| formula | symmetry | system | theory | remark | result |
|---|---|---|---|---|---|
| ScMo2AlC2 | P63/mmc | - | r2SCAN | - | per-atom electron population of the occupied Sc(3d) states 1.9; per-atom electron population of the occupied Mo(4d) states 5.1; centre of gravity of the occupied Mo 4d states with respect to the Fermi energy -3.27 eV; per-atom electron population of the occupied Al(3p) states 2.1; centre of gravity of the occupied Al 3p states with respect to the Fermi energy -3.57 eV; per-atom electron population of the occupied C(2p) states 3.2 |
| K2ZnCr4O14·2H2O | P-1 | - | r2SCAN | - | ν of the strongest IR band 750 cm^-1; intensity of the strongest infrared line 3895 km/mol; IR intensity summed over all modes 16553 km/mol; wavenumber of the highest-lying longitudinal polar phonon 3554 cm^-1 |
| LuBiO3 | C2/c, #15 | electron transport | r²SCAN with spin–orbit coupling | - | thermoelectric power (TEP) at 900 K with doping of 1e+18 per cubic centimetre -633 μV/K; thermoelectric power (TEP) at 900 K with doping of 1e+19 per cubic centimetre -436 μV/K; thermoelectric power (TEP) at 900 K with doping of 1e+20 per cubic centimetre -248 μV/K; thermoelectric power (TEP) at 900 K with doping of 1e+21 per cubic centimetre -102 μV/K |
| silica | C222, #21 | - | r2SCAN | - | shortest Si–O bond length 1.60 Å |
| BiIn3Te2 | I4/mmm, #139 | - | r2SCAN | - | superconducting energy gap 0.22 meV; relative spread of the superconducting gap 41 %; London length λL 44 nm; coherence length ξ 620 nm; electronic specific heat coefficient γ including electron-phonon enhancement 7.8 mJ/(K² mol of formula units); Fermi-level density of states g(EF) summed over spin 0.34 per eV per atom |
| MgGeF6·6H2O | P21/c | - | r²SCAN+rVV10 | - | me* (9° from [101]) 0.62 m₀; b-axis electron effective mass 0.65 m₀; electron effective mass in a direction tilted 22 degrees from the a axis 0.67 m₀ |
| C4H6O6Zn | P21/c, #14 | - | r²SCAN+rVV10 | - | B/G ratio 1.81; P-wave velocity VP 5.51 km/s; shear-wave speed cs 3.11 km/s; average sound velocity 3.46 km/s; Debye temp. 501 K; minimal lattice thermal conductivity (k_min) 1.5 W/(m K) |
| Pt2Ag3Au2 | C2/m, #12 | - | r2SCAN | - | lightness in the CIE L*a*b* color space 81; CIE a* 1; yellowness (b*) 4; chroma C* 5 |
| Ti5Re3 | P4/mmm, #123 | - | r²SCAN-L | - | enthalpy of formation -0.34 eV/atom |
| YAgIn | Pnma, #62 | - | r2SCAN | - | absorption cross section per unit volume of a small sphere in water from 400 to 700 nm 23 μm²/μm³; absorption cross section per unit volume of a small sphere in water from 700 to 1350 nm 6.8 μm²/μm³ |
| AgGaP2S6 | P21, #4 | - | r²SCAN+rVV10 | - | interlayer slip barrier per unit area 1.67 meV Å⁻² |
| Ca2Ag5Al5 | Amm2, #38 | - | r2SCAN | - | shortest Ag–Al bond length 2.57 Å; shortest Ca–Ag bond length 3.25 Å; shortest Ca–Al bond length 3.26 Å |
| Cs3Tl3SrBr8 | R-3m, #166 | - | r²SCAN+rVV10 | - | convex hull distance ΔE_hull 56 meV atom⁻¹; cohesive energy 3.19 eV/atom; density 4.46 g/cm^3; DFT+SOC formation energy -1.606 eV/atom |
| FeRh (100) [Pm-3m] grown on PtGeSe (010) [Pca21] | - | - | r²SCAN+rVV10 | this method failed a lab check: work of separation | work per unit area to separate the interface into two free surfaces 2.10 J/m² |
| fresnoite-type K2V3O8 | - | - | r²SCAN+U | - | largest phonon frequency in the Brillouin zone 1051 cm^-1; highest LO phonon frequency at Γ 1045 cm^-1; arithmetic mean of the phonon frequencies 366 cm^-1; Debye temperature θD from the average phonon frequency 702 K; maximum phonon gap width Δω_max 201 cm^-1; vibrational zero-point energy 68.1 meV atom⁻¹ |
| CoPd2Pt | P4/mmm, #123 | - | r2SCAN | - | DOS at the Fermi level 0.90 per eV per atom |
| MnIr3Ga2 | Cmmm, #65 | - | r2SCAN | - | DOS at the Fermi level 0.24 per eV per atom |
| Cs2NpO4 | I4/mmm | - | HSE06 | - | calculated direct band gap 3.32 eV; calculated band gap with SOC 2.79 eV |
| SrMnSb2 | P4/nmm, #129 | (101) face, t_film = 12.2 Å | LDA | not the ground state | E_vac − EF 3.91 eV |
| Y2Ru2Zn | C2/c, #15 | 99Ru Mössbauer parameters | r2SCAN | - | ruthenium isomer shift referenced to metallic ruthenium 0.11 mm/s; Ru quadrupole coupling constant 0.41 mm/s; principal EFG component Vzz at the Ru site 5.33 ×10²¹ V/m²; Ru-site field-gradient asymmetry parameter 0.75 |
| Cu2InGaS4 | I-42m, #121 | - | r2SCAN | - | F_vib(50 K) 37 meV atom⁻¹; F_vib(100 K) 33 meV atom⁻¹; F_vib(200 K) 16 meV atom⁻¹; F_vib(298 K) -12 meV atom⁻¹; F_vib(600 K) -138 meV atom⁻¹; F_vib(1000 K) -364 meV atom⁻¹ |
| W2RhZn | Cmme | - | r2SCAN | - | total magnetic moment per atom 0.00 Bohr magnetons per atom |
| Y5As3 | P63/mcm, #193 | - | r2SCAN | - | Drude plasma frequency 2.38 eV; square root of the mean-square Fermi velocity 2.78 ×10⁵ m/s; ρ0λ product 25.8 ×10⁻¹⁶ Ω m²; ħω_p,min 2.13 eV; plasma frequency along the direction where it is highest 2.82 eV; ρ0λ along the best axis 19.0 ×10⁻¹⁶ Ω m² |
| CaRuAs | P-6m2, #187 | - | MS2 | doubtful | Fermi velocity averaged over the Fermi surface 3.532 10⁵ m/s |